* K2HfO3(11-20) slab (P63/mcm, hexagonal): HSE06, as a correction to r2SCAN+rVV10 surface IP (HSE06) 4.62 eV, surface hybrid-functional (HSE06) electron affinity at the most stable facet -1.30 eV
* BeTe(110) slab (F-43m, cubic): HSE06, as a correction to r2SCAN+rVV10 surface IP (HSE06) 5.65 eV, surface hybrid-functional (HSE06) electron affinity at the most stable facet 2.98 eV
* CdGaON(010) slab (Pca21, orthorhombic): HSE06, as a correction to r2SCAN+rVV10 surface IP (HSE06) 5.51 eV, surface hybrid-functional (HSE06) electron affinity at the most stable facet 3.82 eV
* LiAgAl2Se4(101) slab (I-4, tetragonal), against: water: HSE06, as a correction to r2SCAN+rVV10 (remark: from the mean of two faces 0.5 eV apart; about 0.4 eV less on a face of like energy) surface IP (HSE06) 6.54 eV, depth of the HSE06 conduction band minimum below the vacuum level 3.35 eV